{"compound": "spinel Fe₂PbO₄", "method": "DFT (r2SCAN)", "remark": "not the ground state", "spin polarization around the Fermi energy [%]": -20.89, "highest spin moment of any atom [Bohr magnetons]": 4.048}